Zn2MgAgSe4 (I-42m, tetragonal) by r²SCAN+rVV10 (remark: elastically unstable) -> crystallographic density D_x 5.00 g/cc
Hf3GeN (Cmcm, orthorhombic) by r2SCAN meta-GGA -> crystallographic density D_x 12.82 g/cc, E_compound − E_competing phases -19 meV/atom, cohesive energy E_c 6.77 eV per atom, DOS(E_F) 0.40 per eV per atom
Ag2HgGeTe3Se (Cm) by r²SCAN+rVV10 -> crystallographic density D_x 6.60 g/cc, E_compound − E_competing phases 27 meV/atom, cohesive energy E_c 2.79 eV per atom
TaGaCoS5 (P1, triclinic) by r²SCAN+rVV10 -> crystallographic density D_x 4.96 g/cc, E_compound − E_competing phases 93 meV/atom, cohesive energy E_c 4.76 eV per atom
SnGe2O6 (C2/c, monoclinic) by r2SCAN meta-GGA -> crystallographic density D_x 5.00 g/cc, E_compound − E_competing phases 78 meV/atom, cohesive energy E_c 4.88 eV per atom
MoTi5N6 (C2/m, monoclinic) by r2SCAN meta-GGA -> crystallographic density D_x 6.07 g/cc, E_compound − E_competing phases 33 meV/atom, cohesive energy E_c 6.49 eV per atom, DOS(E_F) 0.44 per eV per atom
AlRuLu2 (Fm-3m, cubic) by r2SCAN meta-GGA -> crystallographic density D_x 10.02 g/cc, cohesive energy E_c 5.09 eV per atom, DOS(E_F) 0.496 per eV per atom
CdPt5Sr4 (C2/m, monoclinic) by DFT (PBEsol) -> crystallographic density D_x 10.29 g/cc, DOS(E_F) 0.45 per eV per atom
Pb2SeTe (Fd-3m) by HSE06 hybrid DFT -> crystallographic density D_x 8.096 g/cc, average nearest-neighbour interatomic distance 3.137 angstrom, lattice constant a 12.68 angstrom
Ga2ZnGeP4 (I-42m, tetragonal) by r²SCAN+rVV10 -> crystallographic density D_x 4.19 g/cc, E_compound − E_competing phases 1 meV/atom, cohesive energy E_c 3.65 eV per atom
Mo2WTa2O14 (P1, triclinic) by r²SCAN+rVV10 -> crystallographic density D_x 6.04 g/cc, E_compound − E_competing phases 18 meV/atom, cohesive energy E_c 6.56 eV per atom
ordered YHf0.5Zr0.5NO2 (C2, monoclinic) by r2SCAN meta-GGA -> crystallographic density D_x 6.793 g/cc, average nearest-neighbour interatomic distance 2.137 angstrom, lattice constant a 9.867 angstrom, lattice parameter b 5.771 angstrom, c-axis length 5.649 angstrom, β (conventional cell) 124.9 degrees
a-Si0.62Zr0.21Ca0.12Zn0.05O1.83 by r²SCAN+rVV10 (remark: a learned potential made the glass) -> dens. 3.265 g/cc, elastic modulus (E) 76.699 GPa, ⟨CN_cation⟩ 4.662, bond length (mean) 1.888 angstrom, formation energy E_f -3.114 eV per atom
a-Ge23Se29Te48 by r²SCAN+rVV10 (remark: a learned potential made the glass) -> mass density ρ_m 4.97 g/cc
Rb2CuBr3Cl (Amm2) by r2SCAN meta-GGA (remark: not the ground state) -> crystallographic density D_x 3.314 g/cc, average nearest-neighbour interatomic distance 2.663 angstrom, lattice constant a 4.430 angstrom, lattice parameter b 10.52 angstrom, c-axis length 10.96 angstrom, average Cu-site bond length (4 nearest neighbors) 2.394 angstrom
Bi5Sn3Sc (Pm, monoclinic) by r²SCAN+rVV10 -> crystallographic density D_x 8.45 g/cc, E_compound − E_competing phases 123 meV/atom, cohesive energy E_c 3.11 eV per atom, DOS(E_F) 0.16 per eV per atom
SnAgPdHf (F-43m, cubic) by r2SCAN meta-GGA -> crystallographic density D_x 11.54 g/cc, average nearest-neighbour interatomic distance 2.881 angstrom, lattice constant a 6.653 angstrom, average Sn-site bond length (8 nearest neighbors) 2.881 angstrom
CaMgSi (P-62m) by r2SCAN meta-GGA -> crystallographic density D_x 2.26 g/cc, cohesive energy E_c 3.31 eV per atom
BaGe2NbN5 (P2_12_12_1, orthorhombic) by r2SCAN meta-GGA -> crystallographic density D_x 5.29 g/cc, E_compound − E_competing phases 6 meV/atom, cohesive energy E_c 5.17 eV per atom
PdCs4Te2Br2 (Cmmm, orthorhombic) by r²SCAN+rVV10 -> crystallographic density D_x 5.06 g/cc, E_compound − E_competing phases 38 meV/atom, cohesive energy E_c 3.15 eV per atom
a-Al0.48Si0.36P0.16O1.84 by r²SCAN+rVV10 (remark: a learned potential made the glass) -> mass density ρ_m 2.53 g/cc
NbTiScB6 (P6mm, hexagonal) by r2SCAN meta-GGA -> crystallographic density D_x 5.03 g/cc, E_compound − E_competing phases 37 meV/atom, cohesive energy E_c 6.77 eV per atom, DOS(E_F) 0.14 per eV per atom
Ga3PAs2 (Imm2, orthorhombic) by r2SCAN meta-GGA -> crystallographic density D_x 4.935 g/cc, average nearest-neighbour interatomic distance 2.393 angstrom, lattice constant a 3.957 angstrom, lattice parameter b 11.87 angstrom, c-axis length 5.590 angstrom, average Ga-site bond length (4 nearest neighbors) 2.422 angstrom
AuCu2F8 (C2/m, monoclinic) by r²SCAN+rVV10 -> crystallographic density D_x 5.51 g/cc